First-principles data

Formula; Symmetry; Theory; VB1–VB2 splitting [eV]
CaBiO2I; Cmcm; r2SCAN; 0.00